DFT-r2SCAN gives CaCu5-type YFe₅ a magnetic moment of 12.16 μB/formula unit. vdW-DF-cx gives Li₃BC₂ in Cm, No. 8 a magnetic moment of 0.00 μB/formula unit. DFT-r2SCAN gives nickel ditelluride (NiTe₂) in Pa3̄, No. 205 a magnetic moment of 0.00 μB/formula unit. MS-PBEl gives Fe3PdO in Pm-3m (remark: another spin order may be lower) a magnetic moment of 8.36 μB/formula unit. vdW-DF-cx gives Cu2NiPbO4 in P2/m (remark: not the ground state) a magnetic moment of 1.94 μB/formula unit. DFT-HSE06 predicts that Pt₈Co₂ZnHg in I4/mmm, No. 139 (remark: another spin order may be lower) has a magnetic moment of 5.6 μB/formula unit. DFT-r2SCAN gives Ca12Ga11Si12AsN36 in P1 a magnetic moment of 0.00 μB/formula unit. DFT-r2SCAN predicts that Ni2AuAg in Fm-3m (remark: another spin order may be lower) has a magnetic moment of 0.81 μB/formula unit.